Calculated properties

Mg₁₁Fe₄O₁₅ in No. 71
functional: r2SCAN
net magnetic moment: 0.00 μB/formula unit

KNaZnO₂ in No. 15
functional: r2SCAN
total spin moment: 0.00 μB/formula unit

CuMgAsO₄ in No. 63
functional: r2SCAN
magnetic moment: 0.00 μB per formula unit

V₂SnWS₈ in No. 25
functional: r2SCAN+D3(BJ)
remark: another spin order may be lower
total magnetic moment: 1.79 μB per formula unit

Pb7PdAl16Se16S16 in P2
functional: HSEsol
net moment per formula unit: 0.00 μB

RbYbLuF₆ in No. 107
functional: r2SCAN
remark: the magnetic order is undecided
net moment per formula unit: 0.15 μB

Cu2S in Pn-3m
functional: r2SCAN
magnetic moment: 0.00 μB per formula unit

rock-salt MnO
functional: r2SCAN+rVV10
remark: in its own antiferromagnetic order
net magnetic moment: 0.00 μB per formula unit

Na₂PdPtIn in No. 44
functional: r2SCAN+rVV10
total magnetic moment: 0.00 μB/formula unit

LiNbOsSn in No. 216
functional: r2SCAN
total magnetic moment: 0.00 μB/formula unit

NaCu₂S₂ in No. 164
functional: r2SCAN+rVV10
magnetic moment per formula unit: 0.00 μB

Y₃MgAl in No. 63
functional: PBEsol
magnetic moment per formula unit: 0.00 μB

Ce₂CuGa₃ in No. 191
functional: r2SCAN
total spin moment: 0.03 μB/formula unit

Pd₇Se₂ in No. 14
functional: r2SCAN
net magnetic moment per f.u.: 0.00 μ_B

CsReH₂Cl₈ in No. 2
functional: r2SCAN+rVV10
magnetic moment: 0.00 μB per formula unit

PuCl₃ in No. 176
functional: r2SCAN
magnetic moment per formula unit: 5.0 μB

V₆N₅ in No. 65
functional: r2SCAN
remark: the magnetic order is undecided
total spin moment: 0.9 μB per formula unit

ZrSn2O6 in P42/mnm
functional: r2SCAN+rVV10
total spin moment: 0.00 μB per formula unit

BaPtH₆ in No. 166
functional: r2SCAN
magnetic moment per formula unit: 0.00 μB

LaCdAl in C2/m
functional: r2SCAN
magnetic moment: 0.00 μB/formula unit

Nb4AlC2 in P63/mmc
functional: PBEsol
magnetic moment: 0.00 μB per formula unit

Rb₂NiF₆ in No. 225
functional: r2SCAN+U
total spin moment: 0.00 μB/formula unit

PrCd₃ in No. 225
functional: r2SCAN
remark: 4f moments left out
net magnetic moment: 0.00 μB/formula unit

BaLa₂Zn in No. 123
functional: r2SCAN
net magnetic moment: 0.00 μB per formula unit

Ti₂FeAl₃ in No. 194
functional: r2SCAN
remark: other calculations of this phase find no net moment
net magnetic moment: 3.41 μB/formula unit

VGe in No. 198
functional: r2SCAN
magnetic moment: 0.00 μB per formula unit

CdZn₇Ni₈O₁₆ in No. 166
functional: r2SCAN+U
total spin moment: 0.00 μB/formula unit

Mg₄ScPS₄ in No. 87
functional: r2SCAN
total magnetic moment: 0.00 μB per formula unit

CoNiCu₂ in No. 25
functional: PBEsol
remark: another spin order may be lower
net magnetic moment: 1.97 μB per formula unit

CsRh₃O₆ in No. 12
functional: r2SCAN
remark: the magnetic order is undecided
magnetic moment per formula unit: 0.00 μB

Fe7CoPtNi5 in P4mm
functional: PBEsol
remark: another spin order may be lower
net magnetic moment: 23.16 μB per formula unit

PrAlGe in No. 109
functional: PBE
remark: other calculations of this phase find no net moment
total magnetic moment: 2.24 μB per formula unit